Crystal & Symmetry & System & Functional & Result \\
\hline
calcium carbide (Ca2C3) & C2/m, monoclinic & - & DFT-HSE06 & calculated minimum direct band gap 1.99 eV \\
copper zirconium sulfide (Cu2ZrS3) & C2/m, monoclinic & (100) facet, 9.1 Å film & HISS & calculated energy band gap 2.34 eV \\
Co3Ni2GeSi4 & Amm2, orthorhombic & - & GAM & calculated energy band gap 0.00 eV \\
Ca-Tl-Sn compound Ca4Tl3Sn & P4/mmm, tetragonal & - & DFT-r2SCAN & number of 5p electrons per tin atom in filled states 3.5; normalized first moment of the occupied Sn 5p projected density of states about EF -2.01 eV \\
Y-Ni-Ir compound Y2NiIr & P2_1/m, monoclinic & - & DFT-r2SCAN & electronic density of states at the Fermi level N(EF) 0.51 per eV per atom \\
TlMnAs3S6 & P31c, trigonal & - & DFT-r2SCAN & second-order elastic constant C11 21.6 GPa; second-order elastic constant C12 10.1 GPa; second-order elastic constant C13 6.3 GPa; second-order elastic constant C33 81.9 GPa; second-order elastic constant C44 12.3 GPa; second-order elastic constant C15 0.6 GPa \\
CaAl6(SO4)4(OH)12 & R-3m & - & r2SCAN+rVV10 & S c-axis RMS displacement at 298 K 0.065 angstrom; u_rms,⊥c(S, 298 K) 0.071 angstrom; O c-axis RMS displacement at 298 K 0.087 angstrom; u_rms,⊥c(O, 298 K) 0.085 angstrom \\
calcium rhodium niobium oxide (Ca2RhNbO6) & P2_1/c, monoclinic & - & DFT-r2SCAN & EFG tensor eigenvalue Vzz for Nb -1.64 ×10²¹ V/m²; EFG asymmetry parameter η at the Nb site 0.04; modulus of the niobium nuclear quadrupole coupling e²Qq/h 12.7 MHz; highest ν_NQR(Nb) 2.12 MHz \\